Crystal	Space group	Method	Result
Tl2SeOF4	Cmcm	r2SCAN+rVV10	electron occupation of the 2p subshell per oxygen atom 4.8; oxygen 2p band centre (filled states only, valence band top at zero) -2.39 eV; electron occupation of the 2p subshell per fluorine atom 5.6; fluorine 2p band centre (filled states only, valence band top at zero) -3.30 eV
Tl2Pb7	P-31m	r²SCAN	CIE L* 87; a* coordinate in CIELAB color space 0.00; CIE 1976 b* coordinate -2; chroma C* 2